At the r2SCAN+rVV10 level, BaZrO3(100) grown on Ru(10-10) (remark: it rests on a soft mode; an idealized interface; this method failed its lab check) shows a reciprocal of the relaxed-ion interface capacitance per unit area of 0.7 m²/F and an additional equivalent oxide thickness (EOT) including ionic relaxation of 0.2 angstrom. According to r2SCAN+rVV10, t-HfO2(001) (distorted by relaxation) grown on HfN(100) (remark: an idealized interface; this method failed its lab check) has a reciprocal of the relaxed-ion interface capacitance per unit area of -0.1 m²/F and an additional equivalent oxide thickness (EOT) including ionic relaxation of 0.0 angstrom. At the r2SCAN+rVV10 level, MgO(100) grown on Nb(100) (remark: an idealized interface; this method failed its lab check) shows a reciprocal of the relaxed-ion interface capacitance per unit area of -1.6 m²/F and an additional equivalent oxide thickness (EOT) including ionic relaxation of -0.5 angstrom. According to r2SCAN+rVV10, triclinic HfZrO4(001) grown on α-W(100) (remark: an idealized interface; this method failed its lab check) has a reciprocal of the relaxed-ion interface capacitance per unit area of -0.9 m²/F and an additional equivalent oxide thickness (EOT) including ionic relaxation of -0.3 angstrom. According to r2SCAN+rVV10, P4/nmm LaOBr(001) on P4/mmm TiAl(110) (remark: an idealized interface; this method failed its lab check) has a reciprocal of the relaxed-ion interface capacitance per unit area of -0.1 m²/F and an additional equivalent oxide thickness (EOT) including ionic relaxation of 0.0 angstrom. At the r2SCAN+rVV10 level, Fm-3m ZrO2(110), distorted by relaxation, on P42/mnm MoO2(100) (remark: it rests on a soft mode; an idealized interface; this method failed its lab check) shows a reciprocal of the relaxed-ion interface capacitance per unit area of 1.3 m²/F and an additional equivalent oxide thickness (EOT) including ionic relaxation of 0.4 angstrom. At the r2SCAN+rVV10 level, MgF2(110) grown on TiAl(001) (remark: an idealized interface; this method failed its lab check) shows a reciprocal of the relaxed-ion interface capacitance per unit area of -2.4 m²/F and an additional equivalent oxide thickness (EOT) including ionic relaxation of -0.8 angstrom.